Within PBEsol+DMFT, ordered TaCo6Al0.5Ga0.5 (I4/mmm) is found to have a γ of 60.080 mJ/(mol K²).
Within PBEsol+DMFT, TaRuPt4 (F-43m) is found to have a γ of 28.044 mJ/(mol K²).
BaRuAs (P4/nmm) was studied in PBEsol+DMFT, where its γ equals 5.550 mJ/(mol K²).
the ScCo(110) surface (Pm-3m) (thickness t = 6.5 Å) was studied in PBEsol+DMFT, where its γ equals 9.288 mJ/(mol K²).
ordered TiCuGe0.5Si0.5Sb (P-4m2) (constrained to the Zr2Cu2GeSiSb2 lattice) was studied in PBEsol+DMFT, where its γ equals 3.360 mJ/(mol K²).
Within PBEsol+DMFT, La2Co2PbSi (P4mm) is found to have a γ of 61.62 mJ/(mol K²).
PdNiGe (P21/m) was studied in PBEsol+DMFT, where its γ equals 1.209 mJ/(mol K²).
Fe5Al4Si (P4/mmm) ((110) biaxial strain, ε = -1.5%) was studied in PBEsol+DMFT, where its γ equals 43.20 mJ/(mol K²).
Zr2Co2Ag (Immm) (+0.75% biaxial strain in the (001) plane) was studied in PBEsol+DMFT, where its γ equals 13.885 mJ/(mol K²).
Within PBEsol+DMFT, RuI3 (P63/mcm) ([0001], [1-100] shear strain component = +3%) is found to have a γ of 14.716 mJ/(mol K²).
Within PBEsol+DMFT, Ru3Ni5 (Cmmm) is found to have a γ of 45.096 mJ/(mol K²).
Within PBEsol+DMFT, the (010) surface of YNiZn3 (P21/m) (6.0 Å film) is found to have a γ of 5.870 mJ/(mol K²).
the Ti3TaMo8(001) surface (Immm) (thickness t = 4.8 Å) was studied in PBEsol+DMFT, where its γ equals 56.08 mJ/(mol K²).
Within PBEsol+DMFT, MnAlB (C2/m) ((001) biaxial strain, ε = +1.2%) is found to have a γ of 3.876 mJ/(mol K²).
Ti2AsS2 (C2/m) was studied in PBEsol+DMFT, where its γ equals 10.460 mJ/(mol K²).
Within PBEsol+DMFT, ZrTaV4 (I-4m2) is found to have a γ of 42.906 mJ/(mol K²).